Calculated properties

Fm-3m PbSe(110) on P21/c Ba2TiO4(10-1) | r2SCAN+rVV10 with HSE06 band edges | valence offset (film less substrate) 2.71 eV
Fm-3m CaTe(100) on I-42d SiO2(001), fit 2 | r2SCAN+rVV10 with HSE06 band edges | valence offset (film less substrate) 4.93 eV | conduction offset (film less substrate) -0.877 eV
rhombohedral Th₃N₄(01-15) on a 4H-CdBr₂(0001) substrate | r2SCAN+rVV10 with HSE06 band edges | valence offset (film less substrate) 3.68 eV | conduction offset (film less substrate) 2.02 eV
cubic Rb₂PbCl₆(100) on a triclinic HfZrO₄(001) [baddeleyite (001)] substrate | r2SCAN+rVV10 with HSE06 band edges | valence offset (film less substrate) -0.31 eV | conduction offset (film less substrate) -3.40 eV
P-4m2 AlInAs2(100) [zincblende (110)] on R-3m KNdS2(10-14) | r2SCAN+rVV10 with HSE06 band edges (remark: 4f levels left out) | valence offset (film less substrate) 1.69 eV | conduction offset (film less substrate) 0.0116 eV
trigonal MgI₂(0001) on a cubic Mg₂Sn(111) substrate | r2SCAN+rVV10 with HSE06 band edges | valence offset (film less substrate) -3.84 eV | conduction offset (film less substrate) 0.257 eV
tetragonal AgInSe₂(103) on a tetragonal AgInS₂(103) substrate, lattice match 3 | r2SCAN+rVV10 (remark: not checked against measurements) | valence offset (film less substrate) 0.26 eV | conduction offset (film less substrate) -0.19 eV
hexagonal AlN(11-20) on an orthorhombic Rh₂O₃(100) substrate | r2SCAN+rVV10 with HSE06 band edges | valence offset (film less substrate) -1.00 eV | conduction offset (film less substrate) 2.08 eV
orthorhombic GeSe(100) on a tetragonal HgCdTe₂(100) [zincblende (110)] substrate | r2SCAN+rVV10 with HSE06 band edges | valence offset (film less substrate) 0.278 eV | conduction offset (film less substrate) 1.18 eV
tetragonal CuGaS₂(101) on a tetragonal AlInP₂(100) [zincblende (110)] substrate | r2SCAN+rVV10 with HSE06 band edges | valence offset (film less substrate) 0.01 eV | conduction offset (film less substrate) 0.01 eV
cubic KMgF₃(100) on a tetragonal BaWO₄(001) substrate | r2SCAN+rVV10 with HSE06 band edges | valence offset (film less substrate) -0.791 eV | conduction offset (film less substrate) 2.79 eV
P-31m CdAs2O6(10-11) on Fm-3m Rb2O(110), fit 2 | r2SCAN+rVV10 with HSE06 band edges | valence offset (film less substrate) -3.51 eV | conduction offset (film less substrate) -2.04 eV
cubic Xe(110) on an orthorhombic InS(101) substrate | r2SCAN+rVV10 with HSE06 band edges | valence offset (film less substrate) -2.37 eV | conduction offset (film less substrate) 2.71 eV
low-BaSi₂O₅(100) on a cubic Li₂Te(111) substrate | r2SCAN+rVV10 with HSE06 band edges | valence offset (film less substrate) -3.20 eV | conduction offset (film less substrate) 0.557 eV
cubic CdSe(110) on a tetragonal SnO₂(110) substrate | r2SCAN+rVV10 with HSE06 band edges | valence offset (film less substrate) 2.02 eV | conduction offset (film less substrate) 0.560 eV
P63/mmc AgCoO2(0001) on I4/mmm Ba2ZrS4(001) | r2SCAN+rVV10 with HSE06 band edges | valence offset (film less substrate) 0.68 eV | conduction offset (film less substrate) 2.11 eV